First-principles data

compound & symmetry & method & remark & result \\
\hline
Rh-Ni compound Rh$_2$Ni$_3$ & Immm & r²SCAN & - & magnetic moment 4.53 μB per formula unit \\
lanthanum vanadium molybdenum oxide (La$_2$VMoO$_6$) & P2$_1$/c & r2SCAN+U+rVV10 & the magnetic order is undecided & total spin moment 1.0 μB/formula unit \\
V2W4Mo3 & I4/mmm & r²SCAN & - & total spin moment 0.00 μB per formula unit \\
strontium iridium phosphide (SrIrP) & P2$_1$3 & r2SCAN+rVV10 & - & magnetic moment 0.00 μB per formula unit \\
TlSe-type GaInSe$_2$ & - & r2SCAN+rVV10 & - & total spin moment per formula unit 0.00 μB \\
CsCo3Te3 & P63/m & r2SCAN+rVV10 & - & total magnetic moment 0.00 μB/formula unit \\
CsTl4F5 & I4/mmm & GGA-PBE & - & total magnetic moment per formula unit 0.00 μB \\
Sr2CuFeO3Se & P4/nmm & r²SCAN & other calculations of this phase find no net moment & total magnetic moment 4.78 μB per formula unit \\
BiK$_3$As$_6$Se$_{12}$ & P$\bar{3}$ & r2SCAN+rVV10 & - & magnetic moment 0.00 μB/formula unit \\
beta-lithium phosphate & Pmn2$_1$ & HSE & - & total magnetic moment per formula unit 0.00 μB \\
InI (indium(I) iodide) & Cmcm & r2SCANh & - & magnetic moment 0.00 μB per formula unit \\
potassium copper ruthenium bromide (KCu$_2$RuBr$_8$) & P$\bar{1}$ & r2SCAN+rVV10 & - & magnetic moment 0.00 μB/formula unit \\
iron aluminum silicide (Fe$_3$Al$_2$Si) & P$\bar{3}$m1 & WC & other calculations of this phase find no net moment & magnetic moment 0.95 μB per formula unit \\
cobalt chromium selenide (CoCr$_2$Se$_4$) & C2/m & GGA-PBEsol & other calculations of this phase find no net moment & total magnetic moment 6.91 μB per formula unit \\
Ni-Ag-Al compound NiAg$_{27}$Al$_4$ & Pm$\bar{3}$m & r²SCAN & - & magnetic moment 0.00 μB per formula unit \\
CaAl$_2$O$_4$ (monocalcium aluminate) & P2$_1$/c & r²SCAN & - & total magnetic moment per formula unit 0.00 μB \\